Calculated properties

When MnInGaO4 (Imma) is calculated with r2SCAN+U, the elastic constant C11 is 259 GPa, the elastic constant C12 is 115 GPa, the elastic constant C13 is 129 GPa, the elastic constant C22 is 294 GPa, the elastic constant C23 is 145 GPa and the elastic constant C33 is 255 GPa.
We ran r2SCAN+rVV10 on SnSbTe4 (C2/m) and found that its elastic constant C11 is 60.4 GPa, its elastic constant C12 is 56.9 GPa, its elastic constant C13 is 32.2 GPa, its elastic constant C22 is 76.8 GPa, its elastic constant C23 is 31.5 GPa and its elastic constant C33 is 53.2 GPa.
We ran r2SCAN meta-GGA on Y2FeIr4Si3 (P-4m2) and found that its elastic constant C11 is 263 GPa, its elastic constant C12 is 159 GPa, its elastic constant C13 is 148 GPa, its elastic constant C33 is 269 GPa, its elastic constant C44 is 71.2 GPa and its elastic constant C66 is 95.0 GPa.
When Y3MoO6 (R-3) is calculated with r2SCAN+U, the elastic constant C15 is 3.0 GPa.
When RuIrS4 (P21/c) is calculated with r2SCAN meta-GGA, the elastic constant C44 is 105 GPa, the elastic constant C55 is 105 GPa, the elastic constant C66 is 104 GPa, the elastic constant C15 is 2.9 GPa, the elastic constant C25 is 1.6 GPa and the elastic constant C35 is 10.0 GPa.
When C6H4CuN2O10 (C2/c) is calculated with r2SCAN+rVV10, the elastic constant C11 is 67.3 GPa, the elastic constant C12 is 19.7 GPa, the elastic constant C13 is 19.2 GPa, the elastic constant C22 is 25.3 GPa, the elastic constant C23 is 22.4 GPa and the elastic constant C33 is 70.2 GPa.
We ran r2SCAN meta-GGA on Sc4CoNi (C2/c) (remark: elastically unstable) and found that its elastic constant C46 is -3.0 GPa.
When SnF3 (C2/c) is calculated with r2SCAN meta-GGA, the elastic constant C46 is 14.9 GPa.
When RuSbTe (P21) is calculated with r2SCAN meta-GGA, the elastic constant C11 is 218 GPa, the elastic constant C12 is 59.8 GPa, the elastic constant C13 is 61.2 GPa, the elastic constant C22 is 266 GPa, the elastic constant C23 is 54.0 GPa and the elastic constant C33 is 222 GPa.
We ran r2SCAN meta-GGA on Ba2Cd(BO3)2 (C2/m) and found that its elastic constant C11 is 178 GPa, its elastic constant C12 is 77.3 GPa, its elastic constant C13 is 44.3 GPa, its elastic constant C22 is 216 GPa, its elastic constant C23 is 57.9 GPa and its elastic constant C33 is 102 GPa.
We ran r2SCAN+U on AgMn3O8 (C2/m) and found that its elastic constant C46 is 10.0 GPa.
When Ni9AlSn2 (P4/mmm) is calculated with r2SCAN meta-GGA, the elastic constant C11 is 276 GPa, the elastic constant C12 is 144 GPa, the elastic constant C13 is 154 GPa, the elastic constant C33 is 256 GPa, the elastic constant C44 is 118 GPa and the elastic constant C66 is 118 GPa.
When CaLa2CoO6 (P21/c) is calculated with r2SCAN+U, the elastic constant C46 is 10.8 GPa.
We ran r2SCAN meta-GGA on Ba4Au3Ge (Pmm2) and found that its elastic constant C44 is 14.9 GPa, its elastic constant C55 is 12.8 GPa and its elastic constant C66 is 16.1 GPa.
When FeRh5Al6 (Immm) is calculated with r2SCAN meta-GGA, the elastic constant C44 is 130 GPa, the elastic constant C55 is 123 GPa and the elastic constant C66 is 129 GPa.
When Sc3PtSi3 (Pnma) is calculated with r2SCAN meta-GGA, the elastic constant C11 is 239 GPa, the elastic constant C12 is 71.3 GPa, the elastic constant C13 is 67.1 GPa, the elastic constant C22 is 214 GPa, the elastic constant C23 is 94.3 GPa and the elastic constant C33 is 236 GPa.
When Al2SnO5 (Cmcm) is calculated with r2SCAN meta-GGA, the elastic constant C44 is 86.1 GPa, the elastic constant C55 is 117 GPa and the elastic constant C66 is 69.8 GPa.
When Er7Au2Te2 (C2/m) is calculated with r2SCAN meta-GGA, the elastic constant C44 is 40.8 GPa, the elastic constant C55 is 35.7 GPa, the elastic constant C66 is 42.3 GPa, the elastic constant C15 is -0.1 GPa, the elastic constant C25 is 1.2 GPa and the elastic constant C35 is 1.4 GPa.
When RbBO2 (R-3c) is calculated with r2SCAN meta-GGA, the elastic constant C11 is 69.2 GPa, the elastic constant C12 is 34.0 GPa, the elastic constant C13 is 23.5 GPa, the elastic constant C33 is 29.5 GPa, the elastic constant C44 is 9.8 GPa and the elastic constant C14 is -1.8 GPa.
We ran r2SCAN+rVV10 on Cs2NiP2S6 (P21/c) and found that its elastic constant C11 is 85.1 GPa, its elastic constant C12 is 8.0 GPa, its elastic constant C13 is 8.2 GPa, its elastic constant C22 is 34.4 GPa, its elastic constant C23 is 13.7 GPa and its elastic constant C33 is 30.1 GPa.
When CuCoAs2O7 (P1) is calculated with r2SCAN+U, the elastic constant C24 is 0.9 GPa, the elastic constant C25 is 2.6 GPa, the elastic constant C26 is 29.5 GPa, the elastic constant C34 is -4.5 GPa, the elastic constant C35 is -2.2 GPa and the elastic constant C36 is 13.5 GPa.
We ran r2SCAN meta-GGA on Sc2RhGe (P21/m) and found that its elastic constant C46 is 2.2 GPa.
We ran r2SCAN+rVV10 on Ca4Bi2Sb (I-42d) and found that its elastic constant C11 is 80.2 GPa, its elastic constant C12 is 20.7 GPa, its elastic constant C13 is 22.5 GPa, its elastic constant C33 is 71.4 GPa, its elastic constant C44 is 13.8 GPa and its elastic constant C66 is 18.3 GPa.
We ran r2SCAN meta-GGA on TaMnNi (Imma) and found that its elastic constant C44 is 134 GPa, its elastic constant C55 is 128 GPa and its elastic constant C66 is 101 GPa.
When Nb2Te (C2/m) is calculated with r2SCAN meta-GGA, the elastic constant C46 is -0.3 GPa.
We ran r2SCAN meta-GGA on CaPtSi (P21/c) and found that its elastic constant C46 is -1.8 GPa.
When CaAuScSe3 (P21/m) is calculated with r2SCAN meta-GGA, the elastic constant C44 is 27.6 GPa, the elastic constant C55 is 18.0 GPa, the elastic constant C66 is 38.4 GPa, the elastic constant C15 is -2.8 GPa, the elastic constant C25 is 6.0 GPa and the elastic constant C35 is 7.6 GPa.
We ran r2SCAN+rVV10 on BiMnSe2 (R-3m) and found that its elastic constant C11 is 84.3 GPa, its elastic constant C12 is 40.7 GPa, its elastic constant C13 is 33.5 GPa, its elastic constant C33 is 187 GPa, its elastic constant C44 is 4.2 GPa and its elastic constant C14 is 3.0 GPa.